With HSE06, as a correction to r2SCAN+rVV10, we obtain for Nb<sub>4</sub>O<sub>15</sub>Sr<sub>5</sub>(0001) (P-3c1) a surface ionization energy (HSE06) of 6.39 eV and a depth of the HSE06 conduction band minimum below the vacuum level of 1.99 eV.